We ran r2SCAN shifted to the HSE06 gap on AgF$_{3}$ (P6$_{1}$22, hexagonal) and found that its ordinary index n$_{o}$ at 589 nm (E ⊥ c) is 2.58 and its refractive index along the c axis at 589 nm is 3.30.